Calculated properties

[r²SCAN] Sr6Au5As in Immm: minimum Sr–Au interatomic distance = 3.23 Å, minimum Sr–As interatomic distance = 3.25 Å